DFT results

PET-OMAD-S (machine-learned potential) gives PtPb4 in Ccce a unit cell volume of 543.3 Å³, a number of formula units Z of 4 and a volume per atom of 27.16 Å³.

r²SCAN predicts that RbSrInO3 in Cmcm has a cell volume (24 atoms) of 450.0 Å³.

r2SCAN+rVV10 predicts that Sn2PO4 in P-3 has a unit cell volume of 288.4 Å³ and a number of formula units Z of 2.

r2SCAN+rVV10 gives W3Se2S4 in P-6m2 a volume of the conventional unit cell (Z = 1) of 175.5 Å³.